Compound & Symmetry & System & Method & Remark & Lowest stable charge state [e] \\
\hline
4H-SiC & - & N–C complex (N_{i}–C_{Si}) & HSE & C_Si–N_i(-1) can rearrange into a lower defect; C_Si–N_i can rearrange into a lower defect; shallow levels aren't counted & -1 \\
C & Fd-3m, #227 & C–P complex (C_{i}–P_{C}) & HSE & the host may rearrange around P_C–C_i(-1); shallow levels aren't counted & -1 \\